[PBEsol] Nb3B2 in P4/mbm, tetragonal, +3% uniaxial deformation along [110]: volume per atom = 13 Å^3/atom
[r2SCAN+U] FrMnF3 in R-3m: Mn-projected spin moment magnitude from a calculation with spin-orbit coupling = 4.25 μB
[r2SCAN+U] NiFe2F8 in C2, monoclinic: largest site-resolved magnetic moment = 4.03 μB, μ_0M_s = 0.00 T, FM stabilisation energy against the most favourable competing order = -108 meV per magnetic atom
[r2SCAN shifted to the HSE06 gap] Li4DyY3S8 in R-3m, rhombohedral: long-wavelength refractive index = 2.32, optical dielectric constant = 5.36, 589 nm refractive index = 2.43, long-wavelength refractive-index anisotropy = 0.088, birefringence value (Δn) at λ = 589 nm = 0.108, ν_d = 15
[r²SCAN] orthorhombic lithium thioindate: formation enthalpy = -1.1 eV atom⁻¹
[r2SCAN+rVV10] K4SiSe4 in P42/nmc, tetragonal: hull distance = 20 meV/atom, cohesive energy = 3.40 eV atom⁻¹, density ρ = 2.95 g/cc
[r2SCAN+U+rVV10] Cr(HF2)3 in R-3, rhombohedral (remark: the magnetic order is undecided): total magnetic moment per atom = 0.3 μB per atom
[r2SCAN+U] Bi3Mn2O7 in P21, monoclinic: largest sphere-integrated spin magnetic moment = 4.07 μB, average spin splitting in the highest 1 eV of occupied states = 0.029 eV, avg. spin splitting (CBM to CBM + 1 eV) = 0.016 eV
[r²SCAN] LiZnInSe3 in P1, triclinic: volume per atom = 25 Å^3/atom
[PBEsol+U] NaCl-type samarium monotelluride, explicit 4f valence electrons: formation enthalpy = -1.7 eV atom⁻¹
[r2SCAN+D3(BJ)] TiSTe in P-6m2, hexagonal: a-axis length = 3.494 Å, c-axis lattice parameter = 12.98 Å, density ρ = 5.021 g/cc, avg. NN distance r_NN = 2.615 Å, shortest S–neighbor distance in the first coordination shell = 2.488 Å, longest S bond length in the first coordination shell = 2.488 Å
[r²SCAN] Li2RuF6 in P42/mnm: total magnetic moment per atom = 0.0 μB per atom
[r²SCAN] Ta2WCr in P4/mmm, tetragonal: computed VBM–CBM gap = 0.0 eV
[r2SCAN with HSE06 band edges] MgB7 in Imma, C on B's site, site 8h at 0 0.14 0.38: transition level ε(+/0) measured from the VBM = 2.11 eV, donor ionization energy (+/0) = 0.05 eV
[r²SCAN] MgNi2O4 in I41/amd, tetragonal: total magnetic moment per atom = 0.3 μB per atom
[r2SCAN+rVV10 and r2SCAN] AgMg2InTe4 in I-42m, tetragonal: frequency of the most intense IR-active phonon = 246 cm-1, IR intensity of the most intense mode = 597 km/mol, infrared intensity sum = 1459 km/mol, max. polar LO freq. = 281 cm-1